Simulation summary

formula, space group, theory, result
BaCuAl, Pnma, r2SCAN, field gradient Vzz (Ba) -4.94 ×10²¹ V/m²; field gradient's asymmetry (Ba) 0.17; quadrupole coupling size (Ba) 28.2 MHz; highest NQR line (Ba) 14.2 MHz; field gradient Vzz (Cu) -3.59 ×10²¹ V/m²; field gradient's asymmetry (Cu) 0.98
K2PdWS4, Fddd, r2SCAN+rVV10, field gradient Vzz (K) -1.48 ×10²¹ V/m²; field gradient's asymmetry (K) 0.60; quadrupole coupling size (K) 2.16 MHz; highest NQR line (K) 1.15 MHz; field gradient Vzz (W) -18.7 ×10²¹ V/m²; field gradient's asymmetry (W) 0.05
BaGaGeH, P3m1, r2SCAN, field gradient Vzz (H) 0.42 ×10²¹ V/m²; field gradient's asymmetry (H) 0.00; quadrupole coupling size (H) 0.029 MHz; highest NQR line (H) 0.022 MHz
AgAu7Ga3, C2/m, r2SCAN, field gradient Vzz (Ag) 6.53 ×10²¹ V/m²; field gradient's asymmetry (Ag) 0.94
MnTe6O13, R-3, r2SCAN+U, field gradient Vzz (Mn) 0.54 ×10²¹ V/m²; field gradient's asymmetry (Mn) 0.00; quadrupole coupling size (Mn) 4.29 MHz; highest NQR line (Mn) 1.29 MHz
Rb3KVCl6, R-3c, r2SCAN+U+rVV10, field gradient Vzz (Rb) -3.14 ×10²¹ V/m²; field gradient's asymmetry (Rb) 0.31; quadrupole coupling size (Rb) 10.1 MHz; highest NQR line (Rb) 5.15 MHz; field gradient Vzz (K) -2.64 ×10²¹ V/m²; field gradient's asymmetry (K) 0.00
LaCu2Al2, I4/mmm, r2SCAN, field gradient Vzz (La) 6.46 ×10²¹ V/m²; field gradient's asymmetry (La) 0.00; quadrupole coupling size (La) 32.2 MHz; highest NQR line (La) 6.90 MHz; field gradient Vzz (Cu) -0.68 ×10²¹ V/m²; field gradient's asymmetry (Cu) 0.00
BaTaS3, P6_3/mmc, r2SCAN, field gradient Vzz (Ba) 1.75 ×10²¹ V/m²; field gradient's asymmetry (Ba) 0.00; quadrupole coupling size (Ba) 9.98 MHz; highest NQR line (Ba) 4.99 MHz; field gradient Vzz (Ta) -30.9 ×10²¹ V/m²; field gradient's asymmetry (Ta) 0.00